Simulation summary

Within DFT (LDA), Sn₂PbSi₅ (P4̄2m) is found to have a cell volume V (8 atoms) of 196.0 Å³.
Within DFT (r2SCAN), Lu3InN4 (Pm-3m) is found to have a volume of the conventional unit cell (8 atoms) of 105.7 Å³.